First-principles data

compound & space group & method & result \\
\hline
K$_2$AgBi & #63 & PET-OMAD-S (machine-learned potential) & cell volume 552.4 Å³; number of formula units Z 4 \\
HfTi$_2$C & #65 & LDA & cell volume 117.8 Å³; number of atoms in the cell 8 \\
A15 V$_3$Ir & #223 & HSEsol & cell volume 103.6 Å³; number of formula units Z 2 \\
Y$_2$Ni$_3$Al$_5$ & #36 & r2SCAN & cell volume (40 atoms) 658.0 Å³ \\